Formula & Space group & Functional & Result \\
\hline
inverse perovskite AlSc3N & - & DFT-LDA & volume of the conventional unit cell (Z = 1) 80.93 Å³; volume per atom 16.19 Å³ \\
Ga2PSb & P3m1 & DFT (PBEsol) & unit-cell volume 96.57 Å³; number of atoms in the cell 4 \\
rutile TiO2 & P42/mnm & DFT (PBEsol) & unit cell volume (6 atoms) 62.11 Å³ \\
GaNaSe2 & I-42d & HSE06 hybrid DFT & volume of the conventional unit cell 429.3 Å³; number of atoms in the cell 16 \\
Al5NiRu4 & C2/m & r2SCAN+rVV10 & conventional cell volume (20 atoms) 257.8 Å³ \\
sodium bismuth tetrafluoride & P4/mmm & r2SCAN meta-GGA & volume of the unit cell (6 atoms) 85.08 Å³ \\
GeSi3 & P2/m & DFT (PBEsol) & volume of the conventional unit cell 165.9 Å³; number of atoms in the cell 8 \\
Heusler InMnNi2 & - & r2SCAN meta-GGA & unit cell volume (Z = 4) 218.9 Å³; volume per atom 13.68 Å³ \\
Zr2AgGa3 & R-3m & r2SCAN meta-GGA & unit-cell volume (hexagonal axes) 314.5 Å³; number of formula units Z 3 \\
Ba3PuO6 & P21/c & r2SCAN+U & cell volume V (20 atoms) 365.2 Å³; volume per atom 18.26 Å³ \\
VMoP2F2 & P-6m2 & r2SCAN+rVV10 & conventional cell volume 83.93 Å³; number of atoms in the cell 6 \\
AuScSSe & P3m1 & PBE+D3(BJ) & unit-cell volume (Z = 1) 94.23 Å³ \\